[MACE-MPA-0 (machine-learned potential)] hexagonal TiRhAl in P6_3/mmc: lowest optical phonon at the zone centre (negative if imaginary) = -114.6 cm⁻¹
[r²SCAN with independent particles and HSE06's gap, where absorption reaches 1 per μm] triclinic Hg2Mo2O7 in P-1 (remark: by direct transitions alone, 0.13 eV above the indirect gap): photon energy at which absorption reaches 1 per μm = 3.18 eV